Calculated properties

Fe4Co8In3Ga (Pm-3m) by r2SCAN meta-GGA (remark: another spin order may be lower) -> magnetic moment 21.75 μB/formula unit
InVI3 (R3c) by r²SCAN+U+rVV10 -> magnetic moment per formula unit 0.00 μB
Li2Ba3O4 (C2/c) by r2SCAN meta-GGA -> magnetic moment 0.00 μB per formula unit
Ni8LiCu3 (P-3m1) by HSE06 hybrid DFT (remark: another spin order may be lower) -> net moment per formula unit 5.65 μB
1T-Gd2CCl2 (P-3m1) by rVV10 (remark: other calculations of this phase find no net moment) -> net moment 14.0 μB per formula unit
ScBH (R-3m) by r2SCAN meta-GGA -> net moment 0.00 μB per formula unit
Nb2AlB3 (P6/mmm) by DFT-LDA -> total magnetic moment 0.00 μB per formula unit
LaSnO (P-3m1) by HSE06 hybrid DFT -> magnetic moment 0.00 μB per formula unit